First-principles data

Calculations on vacancy-ordered double perovskite Rb2PdBr6 [Fm-3m] with r2SCAN yield a conventional cell volume (36 atoms) of 1151 Å³. Calculations on Zr2IrZn6 [P-3m1] with r2SCAN yield a conventional cell volume (9 atoms) of 142.2 Å³ and a volume per atom of 15.80 Å³. Calculations on CuAl5 [P-3m1] with LDA yield a conventional cell volume of 89.00 Å³ and a number of formula units Z of 1. Calculations on Fe2SbF9 [C2] with PBE yield a conventional cell volume (24 atoms) of 345.4 Å³ and a volume per atom of 14.39 Å³.